DFT results

| formula | symmetry | functional | result |
|---|---|---|---|
| monoclinic MgCdS2 | Cm | DFT (r2SCAN) | single-crystal elastic constant C11 96.6 GPa; single-crystal elastic constant C12 39.0 GPa; single-crystal elastic constant C13 44.8 GPa; single-crystal elastic constant C22 92.1 GPa; single-crystal elastic constant C23 50.1 GPa; single-crystal elastic constant C33 84.3 GPa |
| tetragonal Mn3Pd12In | P4/mmm | DFT (r2SCAN) | single-crystal elastic constant C11 198 GPa; single-crystal elastic constant C12 146 GPa; single-crystal elastic constant C13 142 GPa; single-crystal elastic constant C33 196 GPa; single-crystal elastic constant C44 76.8 GPa; single-crystal elastic constant C66 78.9 GPa |
| rhombohedral MgPTe3 | R-3 | r2SCAN+rVV10 | single-crystal elastic constant C15 -4.4 GPa |
| Sr6MnIn(BO3)6 | P-1 | r2SCAN+U | single-crystal elastic constant C24 13.5 GPa; single-crystal elastic constant C25 7.3 GPa; single-crystal elastic constant C26 -1.1 GPa; single-crystal elastic constant C34 7.2 GPa; single-crystal elastic constant C35 18.1 GPa; single-crystal elastic constant C36 4.2 GPa |